{"formula": "(111̄)-oriented Mg₂Sn₂AsP₃ surface", "sg": "C2", "case": "top layer MgSnP₂, then MgSnAsP, from the bulk band edges", "xc": "hybrid DFT (HSE06)", "surface electron affinity [eV]": 3.9}
{"formula": "NaCo₂F₆", "sg": "C2/m", "xc": "r²SCAN+U", "mean atoms-in-molecules (AIM) charge on Na [e]": 0.92, "mean atoms-in-molecules (AIM) charge on Co [e]": 1.79, "mean atoms-in-molecules (AIM) charge on F [e]": -0.75}
{"formula": "Mg₃Mn₃O₄(BO₃)₂", "sg": "P1", "xc": "r²SCAN+U", "average Bader volume per Mg atom [Å³]": 4.6, "average Bader volume per Mn atom [Å³]": 8.6, "average Bader volume per B atom [Å³]": 1.5, "average Bader volume per O atom [Å³]": 13.3}
{"formula": "K₂MgCr₂O₈·2H₂O", "sg": "P1̄", "xc": "DFT (r2SCAN)", "Pugh's ductility index (B/G)": 2.05, "longitudinal elastic wave velocity (v_l) [km s⁻¹]": 5.11, "v_t [km s⁻¹]": 2.78, "mean sound velocity v_m [km s⁻¹]": 3.10, "θ_D [K]": 401, "glass limit of κ_lat [W/m-K]": 1.1}
{"formula": "KPuF₆", "sg": "P3̄1c", "xc": "r²SCAN+U", "electron occupation of the 2p subshell per fluorine atom": 5.4, "occupied F 2p band center relative to the valence band maximum [eV]": -2.08}
{"formula": "Ag2Al2TeSe3", "sg": "C2", "case": "Si on Al's site, in the growth that favours it most", "xc": "r²SCAN+rVV10 with HSE06 band edges", "remark": "further charges may be stable", "defect formation energy E^f for a mid-gap Fermi level [eV]": 0.62}
{"formula": "Al₄B₆O₁₅", "sg": "R3", "case": "temperature: 300", "xc": "DFT (r2SCAN)", "phonon thermal conductivity κ_ph in the direction where it is highest, from the Boltzmann equation with r2SCAN at 300 K [W/m-K]": 24.46, "r2SCAN-BTE orientationally averaged lattice thermal conductivity at 300 K in the isotopically pure limit [W/m-K]": 15.59, "four-phonon scattering fraction for heat-carrying modes at 300 K from the Boltzmann transport equation with r2SCAN [%]": 4.8, "MFP below which phonons contribute 50% of κ_lat at 300 K (r²SCAN, BTE) [nm]": 82.2, "a-axis lattice thermal conductivity at 300 K (r2SCAN, phonon BTE) [W/m-K]": 11.05, "r2SCAN lattice thermal conductivity κ_L in the b direction at 300 K from the phonon Boltzmann equation [W/m-K]": 11.05}
{"formula": "K₃Zn₂SnF₉", "sg": "P3̄m1", "xc": "DFT (r2SCAN)", "theoretical smallest valence-to-conduction band separation at the same k-point [eV]": 3.88, "theoretical band gap including spin-orbit coupling [eV]": 3.54}